Simulation summary

La4CuO7 in C2/m, No. 12; HSE06; largest magnitude of the magnetisation integrated over one Cu-centred atomic sphere: 0.64 μ_B
bismuth selenide iodide in P21/m, No. 11; r2SCAN + SOC; hole-band spin splitting: 0.00 meV; spin-splitting coefficient α_VB: 0.00 eV Å; spin splitting of the conduction band: 0.00 meV; spin-splitting parameter α of the conduction band: 0.00 eV Å
Cm(OH)3 in P63/m; r2SCAN; formation energy from the elements: -2.00 eV atom⁻¹
YZrIn6 in P4/mmm, No. 123; r2SCAN; reflectance at 450 nm: 61 %; reflectance at 550 nm: 66 %; reflectance at 633 nm: 63 %; reflectance at 650 nm: 63 %
amorphous LaAlO3, V on Al's site; HSE06 (remark: this method failed its lab check; a learned potential made the glass); standard deviation of the thermodynamic transition level ε(+2/+1) with respect to the VBM, over sites: 0.35 eV; standard deviation of the thermodynamic transition level ε(+1/0) with respect to the VBM, over sites: 0.36 eV; standard deviation of the thermodynamic transition level ε(0/-1) with respect to the VBM, over sites: 0.13 eV
CaAg(SO4)2 in P-1, No. 2; r2SCAN; second-order elastic constant C44: 19.2 GPa; second-order elastic constant C55: 24.8 GPa; second-order elastic constant C66: 16.0 GPa; second-order elastic constant C14: -17.5 GPa; second-order elastic constant C15: -11.0 GPa; second-order elastic constant C16: 6.1 GPa
C14H8Cl2F4Hg2O2 in Cc, No. 9; r2SCAN+rVV10; mean Hg Bader volume: 24.7 Å3; mean H Bader volume: 6.6 Å3; mean C Bader volume: 9.4 Å3; mean O Bader volume: 15.8 Å3; mean Cl Bader volume: 28.8 Å3; mean F Bader volume: 15.7 Å3
Ti2Co3Ni3(111) surface in Pmmm, No. 47; r2SCAN; surface energy σ: 2.72 J/m²
ZnTeO4 in P2/c, No. 13; r2SCAN; c_V(298 K): 0.431 J g⁻¹ K⁻¹
La8Ge3SbTe4 in R-3m, No. 166, recoil-free γ-ray resonance absorption by antimony-121; r2SCAN+rVV10; Sb IS vs. InSb: 1.13 mm/s; quadrupole coupling eQV_zz at the Sb site: -1.03 mm/s; V_zz(Sb): 2.34 ×10²¹ V/m²; asymmetry parameter of the electric field gradient at Sb: 0.00
ZrTi5S8 in Cmmm, No. 65, -1.5% [001] uniaxial strain; optB88-vdW; near-Fermi-level density of states (DOS, window half-width ≈ 0.4 eV): 0.746 states/eV per atom
K2PdBr2Cl2 in Pmm2, No. 25; r2SCAN+rVV10; energy spacing of the two uppermost valence bands: 0.00 eV
Ti8O9 in C2/m, No. 12; r2SCAN; bulk elastic modulus: 201 GPa
Al3PAs2 in I-4m2, on the lattice of Ga3PAs2; r2SCAN (remark: without LO-TO splitting); highest-frequency Γ mode without LO–TO splitting: 439 cm-1
C14H9BrN4O in C2/m, No. 12; r2SCAN+rVV10 shifted to the HSE06 gap; long-wavelength index of refraction: 1.89; optical dielectric constant: 3.57; refractive index at 589 nm: 1.98; birefringence Δn at long wavelengths: 0.633; birefringence (λ = 589 nm): 0.751; constringence: 13
Al3InP2As2 in Pmm2, No. 25; PET-OMAD-S (machine-learned potential); formation energy from the elements: -0.41 eV atom⁻¹